Calculations on NbCo2Pt in No. 123 (on the lattice of VCo2Pt) with r2SCAN-L yield a mean density of states in a window of roughly ±0.2 eV centred on EF of 0.347 states/eV per atom, an average electron speed at the Fermi level of 3.680 10⁵ m/s, a spin polarization near EF of -62.38 % and a maximum local spin moment of 0.580 μB.